Simulation summary

With r2SCAN, we obtain for monoclinic VCoY2N4 (Pc) a conventional cell volume (Z = 2) of 209.8 Å³ and a volume per atom of 13.11 Å³.
Calculations on orthorhombic VTi3CN3 (Pmm2) with r2SCAN yield a conventional cell volume (Z = 1) of 75.11 Å³.